Within hybrid DFT (HSE06), Li3SbO4 [P2/c] is found to have an average distance from Sb to its 4 nearest neighbors of 1.968 angstrom.